| crystal | symmetry | theory | result |
|---|---|---|---|
| orthorhombic NaClO4 | - | r²SCAN | zz component of the Na electric-field-gradient tensor in its principal axis system -0.36 ×10²¹ V/m²; Na quadrupolar asymmetry parameter ηQ 0.65; modulus of the sodium nuclear quadrupole coupling e²Qq/h 0.912 MHz; highest Na NQR frequency 0.487 MHz; zz component of the Cl electric-field-gradient tensor in its principal axis system 0.69 ×10²¹ V/m²; Cl quadrupolar asymmetry parameter ηQ 0.58 |
| Zn2Pd5 | C2/c, no. 15 | r²SCAN | zz component of the Zn electric-field-gradient tensor in its principal axis system 0.86 ×10²¹ V/m²; Zn quadrupolar asymmetry parameter ηQ 0.92; modulus of the zinc nuclear quadrupole coupling e²Qq/h 2.53 MHz; highest Zn NQR frequency 0.677 MHz |
| CoMgLa2Sb | P4/mmm, no. 123 | r2SCAN+rVV10 | zz component of the Sb electric-field-gradient tensor in its principal axis system 0.88 ×10²¹ V/m²; Sb quadrupolar asymmetry parameter ηQ 0.00; modulus of the antimony nuclear quadrupole coupling e²Qq/h 11.6 MHz; highest Sb NQR frequency 3.48 MHz |
| PtAgNaBr6 | P-31c, no. 163 | r2SCAN+rVV10 | zz component of the Br electric-field-gradient tensor in its principal axis system 57.0 ×10²¹ V/m²; Br quadrupolar asymmetry parameter ηQ 0.32; modulus of the bromine nuclear quadrupole coupling e²Qq/h 425 MHz; highest Br NQR frequency 216 MHz |
| TiSc5N6 | C2/m, no. 12 | r²SCAN | zz component of the Ti electric-field-gradient tensor in its principal axis system 0.17 ×10²¹ V/m²; Ti quadrupolar asymmetry parameter ηQ 0.53; modulus of the titanium nuclear quadrupole coupling e²Qq/h 0.992 MHz; highest Ti NQR frequency 0.206 MHz |
| K2PbSnCl6 | R3 | r2SCAN+rVV10 | zz component of the Pb electric-field-gradient tensor in its principal axis system -5.88 ×10²¹ V/m²; Pb quadrupolar asymmetry parameter ηQ 0.00; zz component of the Sn electric-field-gradient tensor in its principal axis system -4.75 ×10²¹ V/m²; Sn quadrupolar asymmetry parameter ηQ 0.00 |
| Al2Ni7Sc3 | R-3m, no. 166 | r²SCAN | zz component of the Al electric-field-gradient tensor in its principal axis system -2.35 ×10²¹ V/m²; Al quadrupolar asymmetry parameter ηQ 0.00; modulus of the aluminum nuclear quadrupole coupling e²Qq/h 8.32 MHz; highest Al NQR frequency 2.50 MHz |
| BiAgY4S8 | R3m, no. 160 | r2SCAN+rVV10 | zz component of the Ag electric-field-gradient tensor in its principal axis system -1.06 ×10²¹ V/m²; Ag quadrupolar asymmetry parameter ηQ 0.00; zz component of the Bi electric-field-gradient tensor in its principal axis system -1.40 ×10²¹ V/m²; Bi quadrupolar asymmetry parameter ηQ 0.00; modulus of the bismuth nuclear quadrupole coupling e²Qq/h 14.2 MHz; highest Bi NQR frequency 2.37 MHz |